Computed values

Q: What does r²SCAN+U give for Mn2P2O7 (P21/c, monoclinic)?
A: The Pugh's ductility index (B/G) is 2.16, the longitudinal sound velocity vL is 7.09 km/s, the shear wave velocity is 3.79 km/s, the average elastic wave velocity vm is 4.23 km/s, the Debye temperature is 559 K and the κph,min is 1.6 W/mK.

Task: estimate the HSE06 hybrid DFT result for a complex of Sn replacing Hf and the F interstitial in monoclinic HfO2 (P21/c, monoclinic) (remark: Sn_Hf–F_i can rearrange into a lower defect; F_i can rearrange into a lower defect).
Answer: binding energy of the complex for EF at midgap (energy cost of separating the pair) 0.06 eV and binding energy of the complex for EF at the CBM (energy cost of separating the pair) 0.12 eV

Task: estimate the r2SCAN meta-GGA result for Ni3AuC (Pm-3m).
Answer: optical dielectric constant (real part, 633 nm) -3.8 and imaginary part of the dielectric constant at a wavelength of 633 nm 20

Q: What does r2SCAN meta-GGA give for La8Ga2Al (C2/m)?
A: The Al quadrupolar coupling constant CQ (absolute value) is 6.00 MHz and the highest Al NQR frequency is 1.79 MHz.